DFT results

Crystal; Space group; Method; Result
Cd2Hg2STe3; P3m1; HSE06; "volume of the unit cell 263.1 Å³; number of formula units Z 1"
monoclinic Ti2W3; No. 12; PBEsol; "volume of the unit cell (10 atoms) 156.9 Å³; volume per atom 15.69 Å³"
Mo5Co; C2/m; PBEsol; "volume of the unit cell 175.3 Å³; number of atoms in the cell 12"
Sc2MgO; R-3m; r²SCAN; "volume of the unit cell (hexagonal axes, Z = 3) 206.9 Å³; volume per atom 17.24 Å³"
Au2Al2Se3S; Pm; r²SCAN+D3(BJ); "volume of the unit cell 196.5 Å³; number of formula units Z 1"
NaLi3O4; C2/m; SevenNet-l3i5 (machine-learned potential); "volume of the unit cell 328.1 Å³; number of formula units Z 4"
trigonal PbMg2S3; No. 156; PET-OMat-S (machine-learned potential); "volume of the unit cell 160.9 Å³; number of atoms in the cell 6"
Pb2Hg2S3Te; Pmmm; PBEsol; "volume of the unit cell (8 atoms) 198.3 Å³; volume per atom 24.79 Å³"
CdMnO2Cl; P21/m; r²SCAN+U; volume of the unit cell (10 atoms) 177.1 Å³
monoclinic Co2Cu2Ni; No. 12; PET-OMat-S (machine-learned potential); "volume of the unit cell 112.0 Å³; number of atoms in the cell 10"
trigonal WMoSe2S2; No. 164; r²SCAN+rVV10; "volume of the unit cell 231.8 Å³; number of formula units Z 2; volume per atom 19.32 Å³"
Cu2MgSiSe4; Pmn21; HSE06; "volume of the unit cell 356.8 Å³; number of atoms in the cell 16; volume per atom 22.30 Å³"
triclinic PdRuF5; No. 2; r²SCAN; "volume of the unit cell 194.6 Å³; number of atoms in the cell 14; volume per atom 13.90 Å³"
Cs2CaTe2; Ibam; HSE12; volume of the unit cell (20 atoms) 1016 Å³
hexagonal strontium oxide; No. 194; r²SCAN; volume of the unit cell (4 atoms) 68.80 Å³
tetragonal Mg2LaAg2; No. 139; r²SCAN+SOC; volume of the unit cell (Z = 2) 238.5 Å³
tetragonal barium hexafluorophosphate; No. 113; r²SCAN+rVV10; volume of the unit cell (30 atoms) 425.1 Å³
orthorhombic LiPtAs; No. 63; r²SCAN; volume of the unit cell (Z = 4) 202.2 Å³
trigonal Co7Ni2; No. 162; HSE06; "volume of the unit cell 104.6 Å³; number of formula units Z 1; volume per atom 11.62 Å³"
D022 vanadium trialuminide; No. 139; PBE; volume of the unit cell (8 atoms) 118.0 Å³
tetragonal BeZn3O4; No. 121; MACE-MPA-0 (machine-learned potential); "volume of the unit cell 172.9 Å³; number of atoms in the cell 16"
tetragonal HfZr2TiN4; No. 99; PET-OMat-S (machine-learned potential); "volume of the unit cell 91.90 Å³; number of formula units Z 1"
CoH; Fm-3m; r²SCAN; "volume of the unit cell 53.60 Å³; number of formula units Z 4"
tetragonal YAgTe2; No. 113; r²SCAN+rVV10; "volume of the unit cell 234.5 Å³; number of atoms in the cell 8"